First-principles data

Formula & Method & Remark & Result \\
\hline
Ibam V6Si5(011) on P31c Si3N4(10-10) & r2SCAN+rVV10 with HSE06 band edges & this method failed a lab check: a barrier's change between two metals on one substrate & electron barrier 3.77 eV; hole barrier 2.38 eV \\
tetragonal zirconia-type HfO2(101) with a CoAl(110) overlayer & r2SCAN+rVV10 with HSE06 band edges & - & electron barrier 2.16 eV \\